Simulation summary

CdS(100) [F-43m]/InP(100) [F-43m] heterojunction, coincidence cell 2
functional: r2SCAN+rVV10
VBO (CdS − InP): -0.50 eV
expt.: the interface of InP with CdS: valence band offset = 0.77 eV (InP's edge is the higher, (110) face, crystalline CdS on InP(110), photoemission)

AgInSe2(110) [I-42d]/ZnSnAs2(110) [I-42d] heterojunction
functional: r2SCAN+rVV10 with dielectric-dependent hybrid r2SCAN band edges
remark: not checked against measurements
VBO (AgInSe2 − ZnSnAs2): -0.63 eV
CBO (AgInSe2 − ZnSnAs2): -0.22 eV